Calculated properties

With HSEsol, we obtain for Ru<sub>5</sub>Mo<sub>3</sub> (P4/mmm) a cell volume of 113.8 Å³, a number of atoms in the cell of 8 and a volume per atom of 14.23 Å³.

Calculations on NaK<sub>3</sub>H<sub>4</sub> (Pmmm) with LDA yield a unit cell volume of 150.3 Å³ and a number of formula units Z of 1.

With r²SCAN, we obtain for K<sub>3</sub>Fe<sub>2</sub>Co<sub>4</sub>As<sub>6</sub> (C2/m) a volume of the conventional unit cell of 610.8 Å³ and a number of atoms in the cell of 30.

Calculations on V<sub>3</sub>Cu (Cmmm) with MS-B86bl yield a unit-cell volume of 102.9 Å³ and a number of atoms in the cell of 8.

Calculations on ZrCu6Al (P4/mmm) with MACE-MPA-0 (machine-learned potential) yield a unit-cell volume (Z = 1) of 110.1 Å³.

Calculations on Sr<sub>5</sub>Se<sub>3</sub>STe (Cm) with BEEF-vdW yield a unit cell volume of 651.3 Å³ and a number of atoms in the cell of 20.

Calculations on BaTiN2 (I-42d) with r2SCAN-L yield a unit-cell volume (Z = 4) of 272.2 Å³.

Calculations on In<sub>4</sub>N<sub>3</sub>Sb (Pm) with GFN1-xTB (tight binding) (remark: doubtful: it relaxed to a cell whose proportions differ from the given one's by over 8%) yield a unit cell volume of 155.0 Å³ and a number of atoms in the cell of 8.